Simulation summary

Crystal  Symmetry  Functional  Absorption cross section per particle volume (C_abs/V) for a small sphere immersed in water, 400 to 700 nm [μm²/μm³]  Absorption cross section per particle volume (C_abs/V) for a small sphere immersed in water, 700 to 1350 nm [μm²/μm³]
InY2C  R-3m, no. 166  r2SCAN  21  6.9
ZrPd9In2  P4/mmm  r2SCAN  13  4.2
Ga3CdSr  I-4m2, no. 119  r2SCAN  12  5.7
Al3Pd4  R-3, no. 148  r2SCAN  36  3.2
Cd16Au7Na6  Fm-3m, no. 225  r2SCAN  14  3.5
HfTe  P-6m2, no. 187  r2SCAN  12  3.8
L12 AlHf3  -  r2SCAN  13  4.1
GaAuLa6  I4/mmm, no. 139  r2SCAN  15  3.1